Simulation summary

With DFT-r2SCAN, we obtain for Bi4Ir6O19 (space group #197) a chroma C* of 11, a lightness L* of 53, a redness a* of -3, a yellowness b* of -10, a least plasma energy over polarisations of 0.87 eV and a ratio of the second-greatest to the greatest of the three principal plasma energies of 0.93.